NbMo3C4 (space group Fmm2)
functional: PET-OMat-S (machine-learned potential)
cell volume V (32 atoms): 343.2 Å³

LiN (space group Pnma)
functional: r²SCAN
cell volume V: 135.0 Å³
number of atoms in the cell: 16

Na3Pu2TaN6 (space group C2/m)
functional: r²SCAN
cell volume V (24 atoms): 327.4 Å³

Sc3InN4 (space group C2/m)
functional: GGA-PBEsol
cell volume V: 183.8 Å³
number of formula units Z: 2
volume per atom: 11.49 Å³